Calculated properties

With HSE06+D3, we obtain for O2BrF (Cc) a shortest Br nearest-neighbour distance of 1.591 Å and a d_max from Br to its first coordination shell of 1.596 Å.